Calculations on C$_{32}$H$_{30}$S$_2$ [P$\bar{1}$, #2] with r2SCAN+rVV10 yield a theoretical band gap of 2.2 eV. With r2SCAN+U+rVV10, we obtain for TlV2Br6 [C2/m] a theoretical band gap of 0.0 eV.